compound & space group & theory & result \\
\hline
Pd4AuSb & C2/m & r2SCAN & permittivity at 633 nm (ε1) -9.2; permittivity at 633 nm (ε2) 19 \\
MnAu3In & P21/m & HSE06 & density of states within about 0.2 eV of the Fermi level 0.251 states/eV per atom; spin polarisation near the Fermi level -11.55 %; largest spin moment on one atom 4.541 μB \\
ordered TaSi0.75Ge0.25S & #121 & r2SCAN+rVV10 & lowest optical phonon at the zone centre (negative if imaginary) 72.56 cm⁻¹ \\
LiY5S8 & I-4 & HSE06 & calculated least direct gap 2.92 eV; calculated band gap with spin-orbit coupling 2.88 eV \\
wurtz-kesterite Ag2ZnSiS4 & - & r2SCAN & formation energy -0.61 eV per atom \\
Fe4Rh5Pd2 & #12 & r2SCAN & plasma frequency 4.51 eV; rms Fermi velocity 4.20 ×10⁵ m/s; resistivity times mean free path 13.8 ×10⁻¹⁶ Ω m²; lowest plasma frequency 4.31 eV; highest plasma frequency 4.67 eV; resistivity times mean free path along best axis 12.8 ×10⁻¹⁶ Ω m² \\
LuAuAl & P-62m & r2SCAN & reflectance (450 nm) 47 %; reflectance (550 nm) 55 %; reflectance (633 nm) 56 %; reflectance (650 nm) 57 % \\
CsLiNpCl6 & P-31c & HSE06 & calculated least direct gap 3.75 eV \\